{"formula": "Ca3(BO3)As", "sg": "P6_3/mmc, No. 194", "xc": "r²SCAN", "ε_∞": 4.75, "ionic contribution to the dielectric constant": 8.13, "real part of the refractive index": 2.18, "birefringence δ": 0.125, "R (below E_g)": 0.137, "clamped-ion polarisability [Å³ per formula unit]": 17.9}
{"formula": "β-gallium sesquiselenide", "case": "antisite selenium on the gallium sublattice (Se(Ga)), site 4a at 0.03 0.25 0.5, in the growth that favours it most", "xc": "r2SCAN with HSE06 band edges", "formation energy (charge -3, Fermi level at VBM) [eV]": 5.96}
{"formula": "Zr5Ti7O24", "sg": "Pc, No. 7", "xc": "r²SCAN", "magnetization M [μB/atom]": 0.00}
{"formula": "SrZrSb2", "sg": "R-3m, No. 166", "xc": "r2SCAN+rVV10", "ħω_p [eV]": 2.37, "rms electron group velocity at E_F [×10⁵ m/s]": 5.82, "ρ_0 × λ [×10⁻¹⁶ Ω m²]": 52.2, "smallest principal plasma frequency [eV]": 1.96, "highest plasma frequency ω_p in any direction [eV]": 2.56, "ρ_0λ along the best axis [×10⁻¹⁶ Ω m²]": 45.3}
{"formula": "Ti2MoMn", "sg": "P4/mmm, No. 123", "xc": "r²SCAN", "crystallographic density D_x [g/cm^3]": 6.53}
{"formula": "P21/m PbTi3O7(001) on F-43m BAs(111)B", "xc": "r2SCAN+rVV10", "W_sep [J/m2]": 1.50, "smallest cross-interface atomic separation [Å]": 1.36, "interface dipole Δ [eV]": -2.03}
{"formula": "CaCu7O12", "sg": "Im-3, No. 204", "xc": "r²SCAN", "magnetization M [μB/atom]": 0.00}
{"formula": "BaAlGaSe4", "sg": "Ama2, No. 40", "case": "+3% uniaxial strain along [001], other dimensions held", "xc": "PBEsol", "lowest Γ-point phonon frequency excluding acoustic modes (imaginary reported as negative) [cm-1]": 35.87, "average high-frequency dielectric constant": 5.781, "static refractive index n(0) averaged over directions": 2.404}